r²SCAN+rVV10 with HSE06 band edges run on zinc diazide (Zn(N3)2) (space group P21/c, monoclinic), vacant N site, Wyckoff 4e, x = 0.41, y = 0.57, z = 0.82, equilibrated with the competing phases the compound would decompose into finished: formation energy with Fermi level at valence band top (charge +1) = -2.99 eV, formation energy with Fermi level at valence band top (charge 0) = 0.30 eV, formation energy with Fermi level at valence band top (charge -1) = 4.07 eV
r²SCAN with HSE06 band edges run on tetragonal lanthanum oxide fluoride, C on the O site, at the chemical potential limit most favorable to the defect finished: formation energy with Fermi level at valence band top (charge +4) = -7.63 eV, formation energy with Fermi level at valence band top (charge +3) = -4.86 eV, formation energy with Fermi level at valence band top (charge +2) = -2.36 eV, formation energy with Fermi level at valence band top (charge +1) = 0.52 eV, formation energy with Fermi level at valence band top (charge -1) = 6.94 eV, formation energy with Fermi level at valence band top (charge -2) = 10.81 eV
r²SCAN+rVV10 with HSE06 band edges run on 1T-hafnium(IV) selenide, Zr on the Hf site, at the chemical potential limit most favorable to the defect finished: formation energy with Fermi level at valence band top (charge 0) = 0.02 eV
r²SCAN with HSE06 band edges run on Ba4Hf3O10 (space group I4/mmm, tetragonal), K on the Ba site, Wyckoff position 4e (0, 0, 0.3), at the chemical potential limit most favorable to the defect finished: formation energy with Fermi level at valence band top (charge 0) = 1.12 eV, formation energy with Fermi level at valence band top (charge -1) = 1.82 eV
r²SCAN with HSE06 band edges run on perovskite CaZrS3 (space group Pnma), Eu on Ca's site, in the growth that favours it most (remark: Its formation energy is below zero at every Fermi level, so either the crystal takes up this defect in bulk, or a competing phase that would limit it isn't listed) finished: formation energy with Fermi level at valence band top (charge +1) = -1.02 eV, formation energy with Fermi level at valence band top (charge 0) = -0.20 eV
r²SCAN with HSE06 band edges run on SrAl2Sb2O7 (space group R32, rhombohedral), N on the O site, 18f position, fractional coordinates -0.0, 0.61, 0.07, synthesis conditions most favouring the defect finished: formation energy with Fermi level at valence band top (charge +1) = 3.38 eV, formation energy with Fermi level at valence band top (charge 0) = 3.50 eV, formation energy with Fermi level at valence band top (charge -1) = 5.54 eV
r²SCAN with HSE06 band edges run on Ag2BiSbSe4 (space group Imma), Te on Sb's site, in the growth that favours it most (remark: further charges may be stable) finished: formation energy with Fermi level at valence band top (charge +1) = 0.05 eV, formation energy with Fermi level at valence band top (charge 0) = 0.46 eV, formation energy with Fermi level at valence band top (charge -1) = 1.18 eV
r²SCAN with HSE06 band edges run on YMoB4 (space group Pbam, orthorhombic), H interstitial, at the chemical potential limit most favorable to the defect finished: formation energy with Fermi level at valence band top (charge +1) = 1.21 eV, formation energy with Fermi level at valence band top (charge 0) = 1.73 eV
r²SCAN with HSE06 band edges run on Li2CaGeO4 (space group I-42m), Na on Ca's site, in the growth that favours it most (remark: further charges may be stable) finished: formation energy with Fermi level at valence band top (charge +1) = 1.94 eV, formation energy with Fermi level at valence band top (charge 0) = 1.54 eV, formation energy with Fermi level at valence band top (charge -1) = 2.76 eV
r²SCAN with HSE06 band edges run on In2TeO6 (space group P321), Mg on In's site, site 3f at 0.71 0 0.5, in the growth that favours it most (remark: further charges may be stable) finished: formation energy with Fermi level at valence band top (charge +1) = 2.18 eV, formation energy with Fermi level at valence band top (charge 0) = 1.57 eV, formation energy with Fermi level at valence band top (charge -1) = 2.86 eV
r²SCAN with HSE06 band edges run on SrBi6O4(PO4)4 (space group P-1, triclinic), Cl on the O site, 2i, frac. coords. 0.32 0.91 0.9, growth conditions minimizing the defect's E_form finished: formation energy with Fermi level at valence band top (charge +1) = -1.05 eV, formation energy with Fermi level at valence band top (charge 0) = 2.74 eV, formation energy with Fermi level at valence band top (charge -1) = 7.18 eV
r²SCAN with HSE06 band edges run on Ca4P6O19 (space group P-1, triclinic), C on the O site, 2i, frac. coords. 0.39 0.73 0.72, growth conditions minimizing the defect's E_form finished: formation energy with Fermi level at valence band top (charge +1) = 1.19 eV, formation energy with Fermi level at valence band top (charge 0) = 3.82 eV, formation energy with Fermi level at valence band top (charge -1) = 6.80 eV, formation energy with Fermi level at valence band top (charge -2) = 11.30 eV